{"compound": "Ti5Si4", "space_group": "Pnma", "method": "r²SCAN", "isochoric heat capacity (50 K) [J/(mol K)]": 17.1, "isochoric heat capacity (100 K) [J/(mol K)]": 79.2, "isochoric heat capacity (200 K) [J/(mol K)]": 160.2, "isochoric heat capacity (298 K) [J/(mol K)]": 190.8, "isochoric heat capacity (600 K) [J/(mol K)]": 215.1, "isochoric heat capacity (1000 K) [J/(mol K)]": 221.4}
{"compound": "TiW2Mn", "space_group": "P4/nmm", "method": "PBEsol+DMFT", "electronic heat capacity coefficient γ [mJ/(mol K²)]": 5.728}
{"compound": "ScHf2P", "space_group": "Cmcm", "method": "r²SCAN", "energy above hull [meV/atom]": 51, "cohesive energy [eV/atom]": 5.86, "states at Fermi level [per eV per atom]": 0.50, "unenhanced Sommerfeld coefficient [mJ/(mol K²)]": 4.68, "density [g/cm³]": 9.19, "formation energy with spin-orbit coupling [eV/atom]": -0.830}
{"compound": "Ba5Pt2Ge", "space_group": "I4/mcm", "method": "r²SCAN", "energy above hull [meV/atom]": 36, "cohesive energy [eV/atom]": 3.88, "states at Fermi level [per eV per atom]": 0.71, "unenhanced Sommerfeld coefficient [mJ/(mol K²)]": 13.44, "density [g/cm³]": 6.81, "formation energy with spin-orbit coupling [eV/atom]": -0.676}
{"compound": "Li3UN3", "space_group": "Pm-3m", "method": "r2SCAN, harmonic", "ratio of the lowest phonon gap's upper edge to its lower (1 if there is no gap) by r2SCAN": 1.42, "zero-point energy by r2SCAN [meV per atom]": 64.6, "vibrational entropy at 298 K by r2SCAN [J/(mol K)]": 125.3}
{"compound": "Ni5SiSe2", "space_group": "I4/mmm", "system": "2D sheet, 1 ML", "method": "PBEsol+DMFT", "electronic heat capacity coefficient γ [mJ/(mol K²)]": 11.824}
{"compound": "MgVBr6", "space_group": "R-3", "system": "(0001) plane strained biaxially by -3%", "method": "PBEsol+DMFT", "electronic heat capacity coefficient γ [mJ/(mol K²)]": 67.552}
{"compound": "Ti4Co5Ga", "space_group": "P4/mmm", "method": "r²SCAN", "energy above hull [meV/atom]": 57, "cohesive energy [eV/atom]": 4.92, "states at Fermi level [per eV per atom]": 0.47, "unenhanced Sommerfeld coefficient [mJ/(mol K²)]": 11.1, "density [g/cm³]": 7.10}
{"compound": "Na3Tl2TaSe6", "space_group": "C2/m", "method": "r2SCAN+rVV10", "energy above hull [meV/atom]": 23, "cohesive energy [eV/atom]": 3.60, "states at Fermi level [per eV per atom]": 0.13, "unenhanced Sommerfeld coefficient [mJ/(mol K²)]": 3.6, "density [g/cm³]": 6.38, "formation energy with spin-orbit coupling [eV/atom]": -0.860}
{"compound": "La5Co", "space_group": "C2/m", "method": "r²SCAN", "energy above hull [meV/atom]": 92, "cohesive energy [eV/atom]": 4.01, "states at Fermi level [per eV per atom]": 1.01, "unenhanced Sommerfeld coefficient [mJ/(mol K²)]": 14.28, "density [g/cm³]": 6.38}
{"compound": "HfCrSb4", "space_group": "Cm", "method": "r²SCAN", "energy above hull [meV/atom]": 125, "cohesive energy [eV/atom]": 3.50, "states at Fermi level [per eV per atom]": 0.48, "unenhanced Sommerfeld coefficient [mJ/(mol K²)]": 6.78, "density [g/cm³]": 8.25, "formation energy with spin-orbit coupling [eV/atom]": -0.161}
{"compound": "PdCuO2", "space_group": "R-3m", "method": "PBEsol+DMFT", "electronic heat capacity coefficient γ [mJ/(mol K²)]": 20.004}
{"compound": "NbWSSe3", "space_group": "P3m1", "method": "PBEsol+DMFT", "electronic heat capacity coefficient γ [mJ/(mol K²)]": 7.908}
{"compound": "VCoAs", "space_group": "P4/nmm", "method": "PBEsol+DMFT", "electronic heat capacity coefficient γ [mJ/(mol K²)]": 11.784}
{"compound": "CoSb3", "space_group": "Im-3", "method": "r²SCAN", "isochoric heat capacity (50 K) [J/(mol K)]": 29.6, "isochoric heat capacity (100 K) [J/(mol K)]": 64.8, "isochoric heat capacity (200 K) [J/(mol K)]": 88.4, "isochoric heat capacity (298 K) [J/(mol K)]": 94.4, "isochoric heat capacity (600 K) [J/(mol K)]": 98.4, "isochoric heat capacity (1000 K) [J/(mol K)]": 99.2}
{"compound": "ZrZn5", "space_group": "Cmmm", "method": "r²SCAN", "energy above hull [meV/atom]": 61, "cohesive energy [eV/atom]": 2.37, "states at Fermi level [per eV per atom]": 0.34, "unenhanced Sommerfeld coefficient [mJ/(mol K²)]": 4.86, "density [g/cm³]": 7.40}
{"compound": "Mg4Ag2Al", "space_group": "R-3m", "method": "r²SCAN", "energy above hull [meV/atom]": 82, "cohesive energy [eV/atom]": 2.38, "states at Fermi level [per eV per atom]": 0.32, "unenhanced Sommerfeld coefficient [mJ/(mol K²)]": 5.25, "density [g/cm³]": 4.06}
{"compound": "MgPt6Al5", "space_group": "C2/m", "method": "r²SCAN", "energy above hull [meV/atom]": 78, "cohesive energy [eV/atom]": 5.48, "states at Fermi level [per eV per atom]": 0.27, "unenhanced Sommerfeld coefficient [mJ/(mol K²)]": 7.6, "density [g/cm³]": 12.61, "formation energy with spin-orbit coupling [eV/atom]": -0.972}
{"compound": "Pb3SSe2", "space_group": "P-3m1", "method": "PBEsol", "entropy at 298.15 K [J/(mol K)]": 290.82}
{"compound": "TmPtIn", "space_group": "P-62m", "method": "r²SCAN", "remark": "4f levels left out", "energy above hull [meV/atom]": 0.0, "states at Fermi level [per eV per atom]": 0.73, "unenhanced Sommerfeld coefficient [mJ/(mol K²)]": 5.13, "density [g/cm³]": 12.65, "formation energy with spin-orbit coupling [eV/atom]": -1.131}
{"compound": "SnNbF6", "space_group": "P42/nmc", "method": "PET-MAD, harmonic, on a structure that the potential relaxed and DFT didn't", "ratio of the lowest phonon gap's upper edge to its lower (1 if there is no gap) by a learned potential": 1.06, "zero-point energy by a learned potential [meV per atom]": 49.4, "vibrational entropy at 298 K by a learned potential [J/(mol K)]": 203.2}
{"compound": "Mn3Ni3Sn2", "space_group": "R3m", "method": "r²SCAN", "energy above hull [meV/atom]": 45, "cohesive energy [eV/atom]": 3.95, "states at Fermi level [per eV per atom]": 0.46, "unenhanced Sommerfeld coefficient [mJ/(mol K²)]": 8.64, "density [g/cm³]": 8.44, "formation energy with spin-orbit coupling [eV/atom]": -0.176}
{"compound": "BaGa2TiO6", "space_group": "R3m", "method": "PET-MAD, harmonic, on a structure that the potential relaxed and DFT didn't", "ratio of the lowest phonon gap's upper edge to its lower (1 if there is no gap) by a learned potential": 1, "zero-point energy by a learned potential [meV per atom]": 64.7, "vibrational entropy at 298 K by a learned potential [J/(mol K)]": 195}
{"compound": "BaGeN", "space_group": "C2/m", "method": "r²SCAN", "energy above hull [meV/atom]": 77, "cohesive energy [eV/atom]": 4.20, "states at Fermi level [per eV per atom]": 0.13, "unenhanced Sommerfeld coefficient [mJ/(mol K²)]": 0.93, "density [g/cm³]": 5.32}
{"compound": "Co3AgSn3", "space_group": "Cm", "method": "PBEsol+DMFT", "electronic heat capacity coefficient γ [mJ/(mol K²)]": 24.997}
{"compound": "LaGaAl", "space_group": "P6/mmm", "method": "r2SCAN, harmonic", "ratio of the lowest phonon gap's upper edge to its lower (1 if there is no gap) by r2SCAN": 1, "zero-point energy by r2SCAN [meV per atom]": 29.0, "vibrational entropy at 298 K by r2SCAN [J/(mol K)]": 110.7}
{"compound": "PbLaFe2O6", "space_group": "Imm2", "method": "r2SCAN+U", "energy above hull [meV/atom]": 83, "states at Fermi level [per eV per atom]": 0.11, "unenhanced Sommerfeld coefficient [mJ/(mol K²)]": 2.6, "density [g/cm³]": 7.70, "formation energy with spin-orbit coupling [eV/atom]": -2.035}
{"compound": "Pd4Cu3Ga", "space_group": "I4/mmm", "method": "r²SCAN", "energy above hull [meV/atom]": 0.0, "cohesive energy [eV/atom]": 4.21, "states at Fermi level [per eV per atom]": 0.24, "unenhanced Sommerfeld coefficient [mJ/(mol K²)]": 4.64, "density [g/cm³]": 10.63}
{"compound": "MnCrSb2O8", "space_group": "Cmmm", "method": "r2SCAN+U", "isochoric heat capacity (50 K) [J/(mol K)]": 18, "isochoric heat capacity (100 K) [J/(mol K)]": 71, "isochoric heat capacity (200 K) [J/(mol K)]": 162, "isochoric heat capacity (298 K) [J/(mol K)]": 215, "isochoric heat capacity (600 K) [J/(mol K)]": 272, "isochoric heat capacity (1000 K) [J/(mol K)]": 289}
{"compound": "YbRhAl", "space_group": "Pnma", "method": "r²SCAN", "energy above hull [meV/atom]": 0.0, "cohesive energy [eV/atom]": 4.55, "states at Fermi level [per eV per atom]": 0.87, "unenhanced Sommerfeld coefficient [mJ/(mol K²)]": 6.18, "density [g/cm³]": 8.98, "formation energy with spin-orbit coupling [eV/atom]": -0.891}
{"compound": "MgS2O7", "space_group": "P-1", "method": "r²SCAN", "isochoric heat capacity (50 K) [J/(mol K)]": 27, "isochoric heat capacity (100 K) [J/(mol K)]": 64, "isochoric heat capacity (200 K) [J/(mol K)]": 120, "isochoric heat capacity (298 K) [J/(mol K)]": 155, "isochoric heat capacity (600 K) [J/(mol K)]": 209, "isochoric heat capacity (1000 K) [J/(mol K)]": 232}
{"compound": "Nb3V2W3", "space_group": "Immm", "method": "r²SCAN", "energy above hull [meV/atom]": 64, "cohesive energy [eV/atom]": 6.58, "states at Fermi level [per eV per atom]": 0.83, "unenhanced Sommerfeld coefficient [mJ/(mol K²)]": 15.60, "density [g/cm³]": 12.08, "formation energy with spin-orbit coupling [eV/atom]": 0.000}